Q: What does DFT (PBEsol) give for In3GaP4 in P-43m, #215?
A: The volume of the conventional unit cell is 191.8 Å³ and the number of formula units Z is 1.

Q: What does DFT (PBEsol) give for Mg3PbZn2S6 in P1, #1?
A: The volume of the conventional unit cell (12 atoms) is 263.0 Å³.

Q: What does MACE-MPA-0 (machine-learned potential) give for hexagonal niobium disilicide?
A: The volume of the conventional unit cell (9 atoms) is 132.1 Å³.

Task: estimate the DFT (PBEsol) result for VIr2 in C2/m.
Answer: volume of the conventional unit cell (Z = 4) 163.6 Å³

Task: estimate the MACE-MPA-0 (machine-learned potential) result for HfZr2W3N6 in P3, #143.
Answer: volume of the conventional unit cell (12 atoms) 139.7 Å³

Task: estimate the r2SCAN+rVV10 result for SrCuSbSeS2 in Pmn21.
Answer: volume of the conventional unit cell 571.0 Å³ and number of atoms in the cell 24

Task: estimate the SevenNet-0+D3(BJ) (machine-learned potential) result for MgZnSiO4 in P2/m, #10.
Answer: volume of the conventional unit cell 126.1 Å³, number of atoms in the cell 14 and volume per atom 9.009 Å³

Task: estimate the r2SCAN+rVV10 result for PdNb2S6 in C2/m, #12.
Answer: volume of the conventional unit cell (18 atoms) 352.1 Å³